At the r2SCAN+rVV10 with HSE06 band edges level, a substitutional zinc impurity at the gallium site in In$_2$GaF$_5$ in C2/c (remark: further charges may be stable) shows an acceptor ionization energy (0/−) of 1.04 eV and an E$_c$ − ε(0/−) of 1.87 eV.

According to r2SCAN with HSE06 band edges, a missing oxygen atom in Mg$_4$ZnO$_5$ in C2/m (Wyckoff site 4i, x = 0.4, y = 0, z = 0.1) (remark: further charges may be stable) has an ε(2+/+) − E$_v$ of 2.54 eV, an E$_c$ − ε(2+/+) of 2.86 eV, an ε(+/0) − E$_v$ of 3.05 eV and a donor ionization energy (+/0) of 2.35 eV.

At the r2SCAN with HSE06 band edges level, N on Te's site in arsenopyrite-type RuSbTe in P21/c shows an ε(3+/+) − E$_v$ of 0.38 eV and an E$_c$ − ε(3+/+) of 0.69 eV.

According to r2SCAN+rVV10 with HSE06 band edges, magnesium on the gallium site in AgMg$_2$GaTe$_4$ in I-42m has an acceptor ionization energy (0/−) of 0.11 eV and an E$_c$ − ε(0/−) of 2.07 eV.

According to HSE06, a missing arsenic atom in CaAs in P-62m (4h site at (1/3, 2/3, 0.22)) has an ε(+/0) − E$_v$ of 0.37 eV and a donor ionization energy (+/0) of 0.02 eV.

According to HSE06, a hydrogen interstitial in WZ aluminum arsenide has an ε(+/−) − E$_v$ of 0.95 eV and an E$_c$ − ε(+/−) of 1.45 eV.

According to DD-RSH-CAM, Y on Si's site in 3C-SiC in F-43m has an ε(+/0) − E$_v$ of 0.67 eV, a donor ionization energy (+/0) of 1.79 eV, an acceptor ionization energy (0/−) of 1.16 eV and an E$_c$ − ε(0/−) of 1.30 eV.

At the HSE06 level, a substitutional silicon impurity at the aluminum site in ScAlCO in P6$_3$mc shows an ε(+/0) − E$_v$ of 2.15 eV and a donor ionization energy (+/0) of 0.02 eV.

According to DD-RSH-CAM, a substitutional lithium impurity at the magnesium site in trigonal magnesium antimonide (crystallographic site 1a located at 0, 0, 0) has an acceptor ionization energy (0/−) of 0.00 eV and an E$_c$ − ε(0/−) of 0.62 eV.

According to DD-RSH-CAM, a substitutional aluminum impurity at the germanium site in alpha-cristobalite germanium dioxide (remark: further charges may be stable) has an acceptor ionization energy (0/−) of 3.65 eV and an E$_c$ − ε(0/−) of 4.54 eV.

At the HSE06 level, a substitutional magnesium impurity at the copper site in Cu$_2$In$_2$Te$_3$S in C2 shows an ε(+/0) − E$_v$ of 0.99 eV and a donor ionization energy (+/0) of 0.00 eV.

According to HSE06, Ge on P's site in InSiP3 in Pnma (site 8d at 0.1 0.07 0.59) has an acceptor ionization energy (0/−) of 0.02 eV and an E$_c$ − ε(0/−) of 0.49 eV.

According to HSE06, a hydrogen interstitial in BaCu$_2$GeSe$_4$ in P3$_1$21 has an ε(+/−) − E$_v$ of 0.74 eV and an E$_c$ − ε(+/−) of 0.93 eV.

According to r2SCAN with HSE06 band edges, a hydrogen interstitial in chalcopyrite BeSiAs$_2$ in I-42d has an ε(+/−) − E$_v$ of 0.84 eV and an E$_c$ − ε(+/−) of 0.81 eV.

According to r2SCAN with HSE06 band edges, a substitutional zinc impurity at the scandium site in ReO3-type scandium fluoride has an acceptor ionization energy (0/−) of 3.16 eV and an E$_c$ − ε(0/−) of 5.63 eV.

According to HSE06, La on Ti's site in La2Ti2O7 in P21 (site 2a at 0.47 0.09 0.38) has an ε(+/−) − E$_v$ of 1.66 eV and an E$_c$ − ε(+/−) of 2.91 eV.

According to DD-RSH-CAM, Mo on As's site in Cu3AsS4 in Pmn21 has an ε(+/0) − E$_v$ of 0.93 eV and a donor ionization energy (+/0) of 0.20 eV.

At the HSE06 level, a missing nitrogen atom in Mg$_2$TaN$_3$ in C2/m (on the 8j site with fractional coordinates 0.25, 0.17, 0.27) (remark: further charges may be stable) shows an ε(3+/2+) − E$_v$ of 1.13 eV, an E$_c$ − ε(3+/2+) of 1.00 eV, an ε(2+/+) − E$_v$ of 1.61 eV, an E$_c$ − ε(2+/+) of 0.52 eV, an ε(+/0) − E$_v$ of 2.13 eV and a donor ionization energy (+/0) of 0.00 eV.

At the HSE06 level, the oxygen self-interstitial in Ag$_2$Zr(SeO$_3$)$_2$F$_2$ in Cmce (remark: further charges may be stable) shows an ε(0/2−) − E$_v$ of 2.52 eV and an E$_c$ − ε(0/2−) of 1.24 eV.

At the PBE0 level, the silicon-strontium pair (Si$_{\mathrm{Hf}}$–Sr$_{\mathrm{Hf}}$) in HfZrO$_4$ (HZO) in Pc (modeled as an ordered alloy) (remark: the host may rearrange around Si_Hf–Sr_Hf(0)) shows an ε(0/2−) − E$_v$ of 2.02 eV.

At the HSE06 level, a hydrogen interstitial in zinc-blende cadmium selenide in F-43m shows an ε(+/0) − E$_v$ of 1.51 eV and a donor ionization energy (+/0) of 0.01 eV.

At the DD-RSH-CAM level, a substitutional tungsten impurity at the tantalum site in Bi$_3$TaO$_7$ in P-1 (Wyckoff position 1b at (0, 0, 0.5)) shows an ε(+/0) − E$_v$ of 2.84 eV and a donor ionization energy (+/0) of 1.46 eV.

At the HSE06 level, a substitutional tungsten impurity at the aluminum site in non-crystalline Al$_2$SiO$_5$ (arithmetic mean over sites) (remark: this method failed its lab check; a learned potential made the glass; HSE06 spreads holes too much in silica) shows an ε(2+/+) − E$_v$ of 2.50 eV, an E$_c$ − ε(2+/+) of 3.24 eV, an ε(+/0) − E$_v$ of 3.73 eV, a donor ionization energy (+/0) of 2.01 eV, an acceptor ionization energy (0/−) of 4.47 eV and an E$_c$ − ε(0/−) of 1.27 eV.

At the r2SCAN+rVV10 with HSE06 band edges level, F on O's site in PtOF2 in Pca21 shows an ε(+/0) − E$_v$ of 1.31 eV, a donor ionization energy (+/0) of 1.11 eV and an acceptor ionization energy (0/−) of 2.33 eV.